{"formula": "Fe3VO6", "sg": "Pna21, no. 33", "case": "transition: Curie", "xc": "r2SCAN+U fit to orders", "Curie-Weiss temperature by the fit to orders [K]": -1098}
{"formula": "Rb2NaCrF5", "sg": "P4/mmm, no. 123", "case": "transition: Néel", "xc": "r2SCAN+U fit to orders", "Curie-Weiss temperature by the fit to orders [K]": -131}
{"formula": "Rb2LiFeF6", "sg": "P4/mmm, no. 123", "case": "transition: Néel", "xc": "r2SCAN+U fit to orders", "Curie-Weiss temperature by the fit to orders [K]": -395, "magnon bandwidth by the fit to orders [meV]": 39, "magnon speed by the fit to orders [km/s]": 16.6}
{"formula": "CsFeO2", "sg": "Ima2", "case": "transition: Néel", "xc": "r2SCAN+rVV10 fit to orders", "Curie-Weiss temperature by the fit to orders [K]": -2207, "magnon bandwidth by the fit to orders [meV]": 201, "magnon speed by the fit to orders [km/s]": 65.0}
{"formula": "Ba2NiUO6", "sg": "Fm-3m, no. 225", "case": "transition: Curie", "xc": "r2SCAN+U fit to orders", "Curie-Weiss temperature by the fit to orders [K]": 29}